{"compound": "AgAlAuY", "space_group": "F-43m", "method": "optB86b-vdW", "unit cell volume [Å³]": 311.0, "number of formula units Z": 4}
{"compound": "Ba2SrO3", "space_group": "Immm", "method": "MACE-MPA-0+D3(BJ) (machine-learned potential)", "unit cell volume (Z = 2) [Å³]": 238.3}
{"compound": "CdCrF6Ga", "space_group": "P312", "method": "r2SCAN", "unit cell volume (9 atoms) [Å³]": 142.4}
{"compound": "Cs2TeI6", "space_group": "Fm-3m", "method": "PBE", "unit cell volume (36 atoms) [Å³]": 1630}
{"compound": "FeNi5", "space_group": "C2/m", "method": "r2SCAN", "unit cell volume [Å³]": 128.6, "number of atoms in the cell": 12}
{"compound": "Ca3Mg4", "space_group": "I4/mmm", "method": "MEAM (force field)", "remark": "doubtful: it relaxed to a cell whose proportions differ from the given one's by over 8%", "unit cell volume [Å³]": 417.7, "number of formula units Z": 2}
{"compound": "As2Ga4PSb", "space_group": "I-42m", "method": "r2SCAN", "unit cell volume [Å³]": 375.7, "number of atoms in the cell": 16}
{"compound": "AuRh7", "space_group": "Fm-3m", "method": "mBEEF", "unit cell volume (32 atoms) [Å³]": 444.3, "volume per atom [Å³]": 13.88}
{"compound": "Sc5Nb2O12", "space_group": "C2/m", "method": "HSE06", "unit cell volume [Å³]": 437.4, "number of atoms in the cell": 38}
{"compound": "Ac2Rb3S6Th", "space_group": "C2/m", "method": "r²SCAN+rVV10", "unit cell volume [Å³]": 742.1, "number of formula units Z": 2}
{"compound": "In2Ge3N4", "space_group": "P21/m", "method": "r2SCAN", "unit cell volume [Å³]": 1106, "number of atoms in the cell": 72}
{"compound": "β-PbO2", "space_group": "P42/mnm", "method": "r²SCAN+rVV10", "unit cell volume [Å³]": 83.76, "number of atoms in the cell": 6}
{"compound": "La3O6Y", "space_group": "Pm", "method": "SevenNet-l3i5+D3(BJ) (machine-learned potential)", "unit cell volume (10 atoms) [Å³]": 155.9}
{"compound": "KRhHg3", "space_group": "Pm-3m", "method": "r2SCAN", "unit cell volume [Å³]": 144.6, "number of formula units Z": 1, "volume per atom [Å³]": 28.91}
{"compound": "Cu2HgSnTe4", "space_group": "Pna2_1", "method": "r²SCAN+rVV10", "unit cell volume (Z = 4) [Å³]": 955.2}
{"compound": "CMo2Zn", "space_group": "R-3m", "method": "HSE06", "unit cell volume (hexagonal axes) [Å³]": 158.9, "number of formula units Z": 3}